First-principles data

Q: What does r2SCAN+rVV10 give for amorphous Pb0.45Nb0.27Hf0.2Bi0.08O1.65 (remark: a learned potential made the glass; this method failed its lab check; its conductivities tend to be low)?
A: The Allen-Feldman thermal conductivity (600 K) is 0.595 W/(m K).